- CrRuFeGa (F-43m): r2SCAN meta-GGA (remark: doubtful) volume of the conventional unit cell (16 atoms) 202.9 Å³
- trigonal In<sub>2</sub>B<sub>2</sub>NSb<sub>3</sub> (P3m1): HSEsol conventional cell volume 165.2 Å³, number of atoms in the cell 8, volume per atom 20.65 Å³
- monoclinic RuCo<sub>2</sub>NiSi<sub>8</sub> (Cm): optB88-vdW volume of the conventional unit cell 327.3 Å³, number of formula units Z 2, volume per atom 13.64 Å³
- ZnCl2 (I4/mcm): rev-vdW-DF2 unit cell volume (Z = 4) 330.5 Å³
- monoclinic Al<sub>2</sub>AsN (Cm): PET-OMAD-S (machine-learned potential) conventional cell volume (Z = 6) 371.0 Å³, volume per atom 15.46 Å³
- PbCd4S3Se2 (Imm2): r²SCAN+rVV10 volume of the unit cell 563.1 Å³, number of atoms in the cell 20
- cubic molybdenum antimonide (Im-3m): vdW-DF3-opt2 unit-cell volume 890.0 Å³, number of atoms in the cell 40
- rhombohedral Mg<sub>7</sub>Co<sub>4</sub>CuH<sub>24</sub> (R3m): r2SCAN meta-GGA unit cell volume (hexagonal axes) 776.5 Å³, number of atoms in the cell 108
- SbN2H6F5 (Pnma): r²SCAN+rVV10 volume of the conventional unit cell 491.1 Å³, number of atoms in the cell 56
- zinc-blende GaSb (F-43m): r²SCAN+D4 conventional cell volume 227.5 Å³, number of formula units Z 4
- Ga2TeSe (Cm): PBE+D3(BJ) volume of the conventional unit cell (24 atoms) 648.1 Å³, volume per atom 27.00 Å³
- InGa2AlSb4 (Pm): DFT-LDA unit-cell volume (8 atoms) 236.1 Å³
- B2 cobalt monosilicide: r²SCAN-L cell volume (Z = 1) 21.20 Å³, volume per atom 10.60 Å³
- SrAu2Zn4 (P42/mnm): r2SCAN meta-GGA unit cell volume (14 atoms) 261.7 Å³
- orthorhombic TiMnIrPt (Pmmm): DFT-LDA unit cell volume (Z = 1) 53.58 Å³
- orthorhombic V<sub>3</sub>NbMn<sub>4</sub> (Pmmm): DFT (PBEsol) volume of the unit cell (Z = 1) 96.45 Å³, volume per atom 12.06 Å³
- trigonal Ti<sub>3</sub>In<sub>2</sub>C<sub>2</sub> (P-3m1): r2SCAN meta-GGA cell volume V (7 atoms) 105.1 Å³
- monoclinic In<sub>2</sub>AlGaS<sub>2</sub>TeSe (Pm): DFT-LDA unit cell volume (8 atoms) 188.3 Å³
- rhombohedral B<sub>5</sub>P<sub>3</sub>Sb<sub>2</sub> (R3m): DFT (PBEsol) unit-cell volume (hexagonal axes) 419.7 Å³, number of atoms in the cell 30
- tetragonal Cd<sub>2</sub>TeS (P4/mmm): PET-OMat-S (machine-learned potential) unit cell volume 100.5 Å³, number of formula units Z 1
- monoclinic Y<sub>4</sub>GeBiTe<sub>2</sub> (P2/m): PET-MAD-S 1.6 (machine-learned potential) cell volume (8 atoms) 234.4 Å³
- Y2RePt3Si4 (P-4m2): r2SCAN meta-GGA unit cell volume 171.1 Å³, number of formula units Z 1
- tetragonal Ti<sub>3</sub>Au<sub>4</sub> (I4/mmm): r2SCAN meta-GGA unit cell volume 235.9 Å³, number of atoms in the cell 14
- ZnInAsTe (R3m): r2SCAN meta-GGA cell volume V (hexagonal axes, 12 atoms) 343.2 Å³, volume per atom 28.60 Å³
- trigonal HfMo<sub>3</sub>Se<sub>2</sub>Te<sub>6</sub> (P3m1): r²SCAN+rVV10 volume of the conventional unit cell 306.7 Å³, number of atoms in the cell 12, volume per atom 25.56 Å³
- NiWO4 (P2/c): WC unit cell volume (Z = 2) 125.7 Å³
- tetragonal Ba<sub>2</sub>TiSnSe<sub>6</sub> (P4/mmm): SevenNet-l3i5 (machine-learned potential) unit cell volume (Z = 1) 288.3 Å³
- trigonal Mn<sub>2</sub>Ga<sub>2</sub>S<sub>5</sub> (P-3m1): r²SCAN+rVV10 unit-cell volume 177.8 Å³, number of formula units Z 1, volume per atom 19.75 Å³
- monoclinic Cs<sub>2</sub>In<sub>3</sub>I<sub>2</sub>Br<sub>3</sub> (C2/m): r2SCAN meta-GGA unit cell volume (Z = 2) 881.6 Å³
- triclinic TiNbSi<sub>4</sub> (P-1): r2SCAN meta-GGA cell volume V (12 atoms) 175.0 Å³, volume per atom 14.58 Å³
- NaCl-type tin monosulfide: r2SCAN meta-GGA unit cell volume (8 atoms) 195.6 Å³
- rhombohedral PdRh<sub>3</sub>Te<sub>6</sub> (R3): r2SCAN meta-GGA volume of the unit cell (hexagonal axes) 710.4 Å³, number of formula units Z 3